First-principles data

[PBEsol] KClF6 (R-3), +2.25% uniaxial strain along [11-20] (remark: without LO-TO splitting): highest optical phonon frequency at Γ = 584 cm-1
[r2SCAN] CaSn2S3 (#164) (remark: has imaginary modes; without LO-TO splitting): highest optical phonon frequency at Γ = 259 cm-1
[r²SCAN+rVV10] BaAg2SiTeSe3 (Cm) (remark: has imaginary modes; without LO-TO splitting): highest optical phonon frequency at Γ = 415 cm-1
[PBEsol] CuIrS2 (#166) (remark: without LO-TO splitting): highest optical phonon frequency at Γ = 450 cm-1
[r²SCAN+D3(BJ)] VNIBr3 (#2) (remark: doubtful: it relaxed to a cell whose proportions differ from the given one's by over 8%; without LO-TO splitting): highest optical phonon frequency at Γ = 1061 cm-1
[r²SCAN+D3(BJ)] C2H10N2O5 (P21212), at 2 GPa (remark: without LO-TO splitting): highest optical phonon frequency at Γ = 3334 cm-1
[PBEsol] Hg3Ag (#65) (remark: without LO-TO splitting): highest optical phonon frequency at Γ = 128 cm-1
[PBEsol] V2MoIr (P4/mmm) (remark: without LO-TO splitting): highest optical phonon frequency at Γ = 291 cm-1